Simulation summary

AgPbSF in P4/nmm, tetragonal by r²SCAN -> energy separation between the two highest valence bands 0.53 eV
Mg₆NbGa₁₂ in R-3, rhombohedral by r²SCAN -> R(450 nm) 75 %, R(550 nm) 76 %, R(633 nm) 78 %, R(650 nm) 78 %
Ca₂RuAu₃O₆ in C2/m, monoclinic by r²SCAN -> cell volume per atom 15.0 Å3/atom
Gd₃AuO₆ in P-1, triclinic by r²SCAN -> distance to the convex hull 0.0 meV per atom, cohesive energy per atom 6.16 eV atom⁻¹, calculated density 9.01 g/cm³, ΔE_f with SOC -2.914 eV atom⁻¹
YMg₅ in P2₁/m, monoclinic, (21-2) surface plane by r²SCAN -> WF 3.66 eV
Li₂Si in R-3m, rhombohedral by HSE06 with spin–orbit coupling -> Seebeck coefficient along a at zero doping and T = 300 K -2 μV/K, Seebeck coefficient along a at zero doping and T = 600 K -5 μV/K, Seebeck coefficient along a at zero doping and T = 900 K -7 μV/K, thermopower S (undoped, c direction, 300 K) -4 μV/K, thermopower S (undoped, c direction, 600 K) -9 μV/K, thermopower S (undoped, c direction, 900 K) -14 μV/K
LaCuMg2S4 in Cmcm by r2SCAN shifted to the HSE06 gap -> theoretical excess of the optical onset over the energy gap 0.61 eV, direct absorption onset at α = 10 μm⁻¹ 3.61 eV, direct absorption coefficient at 589 nm 0.00 per μm, ideal solar cell efficiency for a 0.5 μm thick absorber with direct absorption only 7.4 %
NbW₂Mo₄ in I4mm, tetragonal, (110) surface plane, thickness t = 11.1 Å by HSE06 -> WF 4.57 eV
rhombohedral LAO by r2SCAN+rVV10 -> formation enthalpy -3.69 eV atom⁻¹ [lab value: formation enthalpy = -1801.6 kJ/mol, or -3.7345 eV/atom (perovskite, 298 K)]
MnAl₂Se₃S in P1, triclinic by r²SCAN -> stiffness coefficient c24 2.4 GPa, stiffness coefficient c25 0.2 GPa, stiffness coefficient c26 -0.2 GPa, stiffness coefficient c34 2.5 GPa, stiffness coefficient c35 -2.5 GPa, stiffness coefficient c36 0.5 GPa
MgHg2Se3 in Imm2, holes by HSE06 with spin–orbit coupling -> Seebeck coefficient at 600 K and a carrier concentration of 1e+18 cm⁻³ 606 μV/K, Seebeck coefficient at 600 K and a carrier concentration of 1e+19 cm⁻³ 410 μV/K, Seebeck coefficient at 600 K and a carrier concentration of 1e+20 cm⁻³ 229 μV/K, Seebeck coefficient at 600 K and a carrier concentration of 1e+21 cm⁻³ 92 μV/K
Sc₂Mo₂C₃ in C2/m, monoclinic by PBEsol -> density of states N(E) averaged over approximately E_F ± 0.2 eV 0.365 states/eV per atom
Sr2CuAuO4 in C2/m by r²SCAN -> cell volume per atom 15.1 Å3/atom
CsLiLa₂Se₄ in Cmcm, orthorhombic by r2SCAN+rVV10 -> centroid of the occupied Se 4p PDOS (E_VBM = 0) -1.24 eV
GeSiN₂S in P-1, triclinic by r2SCAN+rVV10 -> cell volume per atom 14.9 Å3/atom
CsPb(BF4)Br2 in P-4m2 by r2SCAN+rVV10 -> ab-plane effective electron mass 0.63 m₀, electron mass parallel to the c-axis 1.7 m₀
LuTiO₃Cl in C2/m, monoclinic, 600 K by r²SCAN -> median v_g (heat carriers, lowest-κ direction) 1.7 km s⁻¹, median τ of heat-carrying phonons along the direction of lowest κ 6.3 ps
EuRuO₄ in Pbcn, orthorhombic by r²SCAN -> distance to the convex hull 0.0 meV per atom, cohesive energy per atom 5.32 eV atom⁻¹, calculated density 6.49 g/cm³
Zr2Cu in I4/mmm by r²SCAN (remark: metallic, and in good metals electrons carry most of the heat) -> κ_el at 300 K from the Wiedemann–Franz relation 21 W/(m K), Pugh's ratio B/G 2.37, longitudinal wave velocity 5.03 km s⁻¹, transverse sound velocity 2.61 km s⁻¹, average acoustic velocity 2.93 km s⁻¹, Θ_D 325 K, amorphous limit of the lattice thermal conductivity 0.79 W/(m K)
NbCuGa in P2₁/m, monoclinic by r²SCAN -> number of electrons in occupied 4p states per Ga atom 2.5, occupied Ga 4p band centre relative to E_F -3.19 eV
La₂B₈O₁₅ in P2/c, monoclinic by r2SCAN shifted to the HSE06 gap -> direct absorption onset at α = 1 μm⁻¹ 7.15 eV, theoretical excess of the optical onset over the energy gap 0.03 eV, direct absorption onset at α = 10 μm⁻¹ 7.61 eV, direct absorption coefficient at 589 nm 0.00 per μm, ideal solar cell efficiency for a 0.5 μm thick absorber with direct absorption only 0.0 %
C14H4S12 in P-1 by LDA -> theoretical lowest direct band-gap energy E_dir 0.922 eV
LaRhPd in Imma, orthorhombic by r²SCAN -> mean Bader charge on lanthanum atoms 1.36 e, mean Bader charge on rhodium atoms -0.72 e, mean Bader charge on palladium atoms -0.65 e
NiCu₇ in Fm-3m, cubic by r²SCAN -> plasma energy ħω_p 6.3 eV, root-mean-square Fermi velocity 0.76 ×10⁶ m/s, logarithmic average phonon frequency ω_log 19 meV, coupling-weighted RMS phonon energy 22 meV, λ⟨ω²⟩ 44 meV², phonon energy at 50% of the integrated e-ph coupling strength λ 21 meV
Hf₂Ru₃Sb₂ in R3m, rhombohedral, 600 K by r²SCAN -> phonon thermal conductivity in the a direction inside one 100 nm grain 4.0 W/(m K), b-axis lattice thermal conductivity of a single 100 nm grain 4.0 W/(m K), c-axis κ_ph within one 100 nm crystallite 3.4 W/(m K)
Ti₃Nb₃GeSi₂ in P-62m, hexagonal by r²SCAN -> ω_p 2.13 eV, rms Fermi velocity ⟨v_F²⟩^(1/2) 2.23 ×10⁵ m/s, λ × ρ_0 25.4 ×10⁻¹⁶ Ω m², lowest Drude plasma frequency 1.94 eV, maximum plasma frequency 2.22 eV, figure of merit ρλ along the optimal transport axis 23.3 ×10⁻¹⁶ Ω m²
Rb₂Pu₃OsO₁₂ in P-1, triclinic by r2SCAN+U -> shortest Os–O distance 1.80 Å, shortest Pu–O distance 1.86 Å, shortest Rb–O distance 2.80 Å
Ca₂Pd₃Sb in P6₃/mmc, hexagonal, tin at the antimony position, substitution level 1/6 by HSE06 -> density of states N(E) averaged over approximately E_F ± 0.4 eV 0.408 states/eV per atom
LiHfCu₄ in F-43m, cubic by LAK (remark: doubtful: it includes the strain energy of another functional's geometry) -> formation enthalpy -0.03 eV atom⁻¹
Ag5Ni4 in I4/mmm by PBEsol -> formation enthalpy 0.10 eV atom⁻¹
FeCo₇Ir₂ in P-1, triclinic by r2SCAN with spin–orbit coupling -> magneto-crystalline anisotropy energy density K_MCA 3.07 MJ/m³, magnetic anisotropy energy (MAE) 0.28 meV per magnetic atom, μ₀H_a 4.5 T, magnetic hardness parameter 1.14, theoretical limit of the magnetic energy product (BH)_max 594 kJ/m³, spin-only saturation magnetization μ₀M_s 1.73 T
Rb₃PuF₆ in C2, monoclinic by r2SCAN+U -> net magnetic moment μ 0.50 μB per atom